Calculated properties

Compound	Space group	Theory	Result	measured
Ga3Cu2Ba	P6/mmm, #191	r²SCAN	energy above the convex hull 96 meV atom⁻¹; E_coh 3.33 eV per atom; total density of states (TDOS) at E_F 0.32 per eV per atom; γ_band 4.56 mJ/(mol K²); mass per unit volume 6.97 g/cm^3	-
Ni6Ti7	R-3m, #166	r²SCAN	energy above the convex hull 23 meV atom⁻¹; E_coh 5.02 eV per atom; total density of states (TDOS) at E_F 1.02 per eV per atom; γ_band 31.3 mJ/(mol K²); mass per unit volume 6.50 g/cm^3	-
ZnCuCa4	P4/mmm, #123	r²SCAN	energy above the convex hull 40 meV atom⁻¹; E_coh 2.37 eV per atom; total density of states (TDOS) at E_F 0.74 per eV per atom; γ_band 10.50 mJ/(mol K²); mass per unit volume 2.72 g/cm^3	-
MoPd6Sn	P4/mmm	r²SCAN	energy above the convex hull 66 meV atom⁻¹; E_coh 4.41 eV per atom; total density of states (TDOS) at E_F 0.55 per eV per atom; γ_band 10.32 mJ/(mol K²); mass per unit volume 11.41 g/cm^3; energy of formation including the spin-orbit interaction -0.223 eV per atom	-
Co8Sr8O23	Fmm2, #42	r2SCAN+U	energy above the convex hull 57 meV atom⁻¹; total density of states (TDOS) at E_F 0.09 per eV per atom; γ_band 8.2 mJ/(mol K²); mass per unit volume 5.61 g/cm^3	-
CuIrNi4	C2/m, #12	r²SCAN	energy above the convex hull 37 meV atom⁻¹; E_coh 4.91 eV per atom; total density of states (TDOS) at E_F 1.05 per eV per atom; γ_band 14.94 mJ/(mol K²); mass per unit volume 11.91 g/cm^3; energy of formation including the spin-orbit interaction 0.025 eV per atom	-
FeTaTi4	C2/m, #12	r²SCAN	energy above the convex hull 70 meV atom⁻¹; E_coh 5.23 eV per atom; total density of states (TDOS) at E_F 0.89 per eV per atom; γ_band 12.60 mJ/(mol K²); mass per unit volume 7.52 g/cm^3; energy of formation including the spin-orbit interaction -0.011 eV per atom	-
Ga3PtSc3	C2/m, #12	r²SCAN	energy above the convex hull 25 meV atom⁻¹; E_coh 4.63 eV per atom; total density of states (TDOS) at E_F 0.48 per eV per atom; γ_band 7.98 mJ/(mol K²); mass per unit volume 6.74 g/cm^3; energy of formation including the spin-orbit interaction -0.869 eV per atom	-
InAgCuY	F-43m, #216	r²SCAN	energy above the convex hull 49 meV atom⁻¹; E_coh 3.68 eV per atom; total density of states (TDOS) at E_F 0.34 per eV per atom; γ_band 3.16 mJ/(mol K²); mass per unit volume 7.96 g/cm^3	-
Zn6Au5Mg	Immm, #71	r²SCAN	energy above the convex hull 44 meV atom⁻¹; E_coh 2.54 eV per atom; total density of states (TDOS) at E_F 0.22 per eV per atom; γ_band 6.1 mJ/(mol K²); mass per unit volume 12.29 g/cm^3; energy of formation including the spin-orbit interaction -0.246 eV per atom	-
Zr4GeC3	P63/mmc, #194	r²SCAN	energy above the convex hull 0.0 meV atom⁻¹; E_coh 7.16 eV per atom; total density of states (TDOS) at E_F 0.24 per eV per atom; γ_band 4.40 mJ/(mol K²); mass per unit volume 6.62 g/cm^3	-
ScRh2Sn	Fm-3m	r²SCAN	energy above the convex hull 20 meV atom⁻¹; E_coh 5.46 eV per atom; total density of states (TDOS) at E_F 0.49 per eV per atom; γ_band 4.64 mJ/(mol K²); mass per unit volume 9.33 g/cm^3; energy of formation including the spin-orbit interaction -0.917 eV per atom	-
AuIBr	P-1, #2	r2SCAN+rVV10	energy above the convex hull 30 meV atom⁻¹; E_coh 2.33 eV per atom; total density of states (TDOS) at E_F 0.50 per eV per atom; γ_band 3.54 mJ/(mol K²); mass per unit volume 7.11 g/cm^3; energy of formation including the spin-orbit interaction -0.062 eV per atom	-
Zn6Pt4Ba	P-6m2, #187	r²SCAN	energy above the convex hull 64 meV atom⁻¹; E_coh 3.61 eV per atom; total density of states (TDOS) at E_F 0.36 per eV per atom; γ_band 9.2 mJ/(mol K²); mass per unit volume 11.3 g/cm^3; energy of formation including the spin-orbit interaction -0.530 eV per atom	-
Pd9InSn2	P4/mmm	r²SCAN	energy above the convex hull 12 meV atom⁻¹; E_coh 4.31 eV per atom; total density of states (TDOS) at E_F 0.56 per eV per atom; γ_band 16.0 mJ/(mol K²); mass per unit volume 11.32 g/cm^3; energy of formation including the spin-orbit interaction -0.485 eV per atom	-
NiCu2SiSe4	Fmm2, #42	r²SCAN	energy above the convex hull 39 meV atom⁻¹; E_coh 3.75 eV per atom; total density of states (TDOS) at E_F 0.20 per eV per atom; γ_band 3.84 mJ/(mol K²); mass per unit volume 5.36 g/cm^3	-
Y2Au5Ga3	Cmc21	r²SCAN	energy above the convex hull 16 meV atom⁻¹; E_coh 4.03 eV per atom; total density of states (TDOS) at E_F 0.41 per eV per atom; γ_band 9.6 mJ/(mol K²); mass per unit volume 11.83 g/cm^3; energy of formation including the spin-orbit interaction -0.666 eV per atom	-
ScMgNiRu	F-43m	r²SCAN	energy above the convex hull 102 meV atom⁻¹; E_coh 4.45 eV per atom; total density of states (TDOS) at E_F 0.57 per eV per atom; γ_band 5.36 mJ/(mol K²); mass per unit volume 6.31 g/cm^3	-
GaAuTe2	I-42d, #122	r2SCAN+rVV10	energy above the convex hull 36 meV atom⁻¹; E_coh 3.19 eV per atom; total density of states (TDOS) at E_F 0.002 per eV per atom; γ_band 0.016 mJ/(mol K²); mass per unit volume 7.32 g/cm^3; energy of formation including the spin-orbit interaction -0.211 eV per atom	-
Y3Ru2Tl	P4/mmm	r²SCAN	energy above the convex hull 3 meV atom⁻¹; E_coh 4.91 eV per atom; total density of states (TDOS) at E_F 0.51 per eV per atom; γ_band 7.20 mJ/(mol K²); mass per unit volume 8.41 g/cm^3; energy of formation including the spin-orbit interaction -0.426 eV per atom	-
Mn2BaC2	I4/mmm, #139	r²SCAN	energy above the convex hull 43 meV atom⁻¹; E_coh 4.81 eV per atom; total density of states (TDOS) at E_F 0.22 per eV per atom; γ_band 2.60 mJ/(mol K²); mass per unit volume 5.89 g/cm^3	-
Pd7P3	R-3, #148	r²SCAN	energy above the convex hull 5 meV atom⁻¹; E_coh 4.39 eV per atom; total density of states (TDOS) at E_F 0.35 per eV per atom; γ_band 8.2 mJ/(mol K²); mass per unit volume 9.42 g/cm^3	Pd7P3 (rhombohedral, R3): density = 9.53 g/cm³ (X-ray density, X-ray diffraction)
Hf2RbSe4	C2/m, #12	r2SCAN+rVV10	energy above the convex hull 0.0 meV atom⁻¹; E_coh 5.13 eV per atom; total density of states (TDOS) at E_F 0.34 per eV per atom; γ_band 5.53 mJ/(mol K²); mass per unit volume 6.14 g/cm^3; energy of formation including the spin-orbit interaction -1.557 eV per atom	-
MgYLa2N	P4/mmm, #123	r2SCAN+rVV10	energy above the convex hull 108 meV atom⁻¹; E_coh 4.64 eV per atom; total density of states (TDOS) at E_F 0.83 per eV per atom; γ_band 9.80 mJ/(mol K²); mass per unit volume 5.16 g/cm^3	-